Simulation summary

We ran DFT (r2SCAN) on Co3Ga (space group I4/mmm) and found that its reflectivity for light of wavelength 450 nm is 49 %, its reflectivity for light of wavelength 550 nm is 60 %, its reflectivity for light of wavelength 633 nm is 62 % and its reflectivity for light of wavelength 650 nm is 63 %.

When SrCa2WO6 (space group R3) is calculated with DFT (r2SCAN) (remark: signs depend on the cell's orientation), the ionic contribution to the electro-optic coefficient r33 is -4.90 pm/V, the ionic contribution to the electro-optic coefficient r13 is -2.09 pm/V, the ionic contribution to the electro-optic coefficient r51 is -1.20 pm/V, the ionic contribution to the electro-optic coefficient r22 is 0.70 pm/V, the ionic contribution to the electro-optic coefficient r11 is -0.08 pm/V and the ionic contribution to the electro-optic coefficient r41 is 0.04 pm/V.

When Rb2UBrCl6 (space group P1) is calculated with r2SCAN+U, the average atomic basin volume of rubidium from Bader analysis is 29.5 Å^3, the average atomic basin volume of uranium from Bader analysis is 17.3 Å^3, the average atomic basin volume of bromine from Bader analysis is 49.5 Å^3 and the average atomic basin volume of chlorine from Bader analysis is 34.2 Å^3.

We ran DFT (r2SCAN) on MgAg6Ge (space group P4/mmm) and found that its worst-axis ρ0λ is 11.4 ×10⁻¹⁶ Ω m².

When wurtzite zinc oxide (space group P63mc) is calculated with hybrid DFT (HSE06), the calculated minimum direct band gap is 2.510 eV. In the lab, it shows a band gap of 3.37 eV (wurtzite, bulk).

We ran DFT (r2SCAN) on LaPoF (space group P63/mmc) and found that its formation energy from the elements is -2.86 eV atom⁻¹.

When C20H16Cl4 (space group P-1) is calculated with r2SCAN+rVV10 shifted to the HSE06 gap, the threshold energy for direct absorption of 1 per micrometer is 4.75 eV, the calculated absorption edge offset above Eg is 0.03 eV, the threshold energy for direct absorption of 10 per micrometer is 4.81 eV, the absorption coefficient at 589 nm from direct transitions is 0.00 per μm and the ideal solar cell efficiency for a 0.5 μm thick absorber with direct absorption only is 0.0 %.

When CsAgS (space group Cmcm) is calculated with r2SCAN+rVV10, the zz component of the Cs electric-field-gradient tensor in its principal axis system is -8.69 ×10²¹ V/m², the (Vxx − Vyy)/Vzz at the Cs site is 0.25, the magnitude of the Cs quadrupole coupling constant is 0.720 MHz, the highest ν_NQR(Cs) is 0.153 MHz, the zz component of the Ag electric-field-gradient tensor in its principal axis system is -23.7 ×10²¹ V/m² and the (Vxx − Vyy)/Vzz at the Ag site is 0.03.

We ran DFT (r2SCAN) on MoAl4 (space group Cm) and found that its elastic tensor component C46 is -11.5 GPa.

When Cd6NiPtAu4 (space group I4/mmm) is calculated with SCAN, the DOS within ~0.4 eV of EF is 0.337 states/eV per atom.

When Sm3NiAlS7 (space group P63) is calculated with DFT (r2SCAN), the mn* parallel to the (001) plane is 6.5 m0 and the electron effective mass me* along the c direction is 4.1 m0.

When ErTl3 (space group Pm-3m) is calculated with DFT (r2SCAN), the electronic DOS at the Fermi energy is 0.47 per eV per atom.

We ran DFT (r2SCAN) on PaCu2Sn (space group P63/mmc) and found that its formation energy from the elements is -0.21 eV atom⁻¹.

We ran PBEsol + SOC on La3SnO (space group Pm-3m) and found that its relative increase in electrical resistivity with temperature at room temperature is 0.35 % per K, its resistivity ρ at T = 77 K is 6.4 μΩ-cm, its ρ_wire (8 nm, 300 K, best of three axes) is 41 μΩ-cm, its current-weighted MFP at room temperature is 3.5 nm, its Drude lifetime τD at room temperature is 6.7 fs and its κel at room temperature from the Wiedemann–Franz relation is 23 W/m-K.

We ran r2SCAN+rVV10 on Cs2KNpCl6 (space group R-3m) and found that its net magnetic moment μ is 0.40 Bohr magnetons per atom.

When ZrGeTe (space group P4/nmm) is calculated with DFT (r2SCAN), the bulk modulus K is 39 GPa.